Calculated properties

formula & symmetry & functional & remark & ratio of the best direction's lattice thermal conductivity to the worst's at 300 K by the Boltzmann equation in r2SCAN & lattice thermal conductivity in its worst direction at 300 K by the Boltzmann equation in r2SCAN [W/(m K)] & mean lattice thermal conductivity at 300 K by the Boltzmann equation in r2SCAN [W/(m K)] \\
\hline
SrMnSbF & P4/nmm & Boltzmann equation in r2SCAN & without scattering by spins & 1.48 & 2.92 & 3.85 \\